C3Sc2Ti2 [C2/m]
functional: r2SCAN
shear modulus: 112 GPa
Young's modulus: 269 GPa

MnO4Zn2 [P4322]
functional: r2SCAN+U
rms displacement along one axis at 0 K (Zn): 0.041 Å
rms displacement along one axis at 0 K (Mn): 0.034 Å
rms displacement along one axis at 0 K (O): 0.052 Å

InNaO4Sn [Pnma]
functional: HSE06
formation energy: -1.7 eV/atom

Ir3WO8 [Immm]
functional: r2SCAN
remark: without LO-TO splitting
highest zone-center phonon frequency: 773 cm-1

HfO4Zn2 [C2/m], -0.5% biaxial strain parallel to (010)
functional: HSE06
volume: 13 Å³/atom

Fe6Ga6Y [Immm], v(Fe)^{0} (site 2 of 2), supercell of 26 atoms
functional: PBEsol
mean outward shift of the defect site's first shell of neighbours: -0.016 Å
largest shift of a host atom: 0.081 Å

GeNiO3 [R-3]
functional: r2SCAN+rVV10
net magnetic moment: 0.4 μB/atom

bismuth telluride [P-3m1], hole carriers
functional: HSE06+SOC
Seebeck coefficient at 600 K (doping 1e+18 per cm³): -45 μV/K
Seebeck coefficient at 600 K (doping 1e+19 per cm³): 32 μV/K
Seebeck coefficient at 600 K (doping 1e+20 per cm³): 166 μV/K
Seebeck coefficient at 600 K (doping 1e+21 per cm³): 85 μV/K

AuS2Sc [C2/c]
functional: r2SCAN
mean Bader charge (Au): 0.20 e
mean Bader charge (Sc): 1.88 e
mean Bader charge (S): -1.04 e

KO8PrS2 [P-1]
functional: r2SCAN
isochoric specific heat at 298 K: 0.535 J/(g K)

C4H4CdN4O6 [P21/c], (001) face, top layer H (out of HO), then H (out of HN), N, C, N, CH (out of CHO), C, H, C, C, H, C, CHO, N, O, C, N, HN, HO, O, N, Cd, O, 2 O, O, Cd, N, O, HO, HN, N, C, O, N and CHO, from the bulk band edges
functional: HSE06
surface electron affinity: 3.3 eV

Fe3Zn9Zr [C2/m]
functional: r2SCAN
plasma frequency: 2.92 eV
rms Fermi velocity: 3.45 ×10⁵ m/s
resistivity times mean free path: 21.4 ×10⁻¹⁶ Ω m²
lowest plasma frequency: 2.77 eV
highest plasma frequency: 3.12 eV
resistivity times mean free path along best axis: 19.2 ×10⁻¹⁶ Ω m²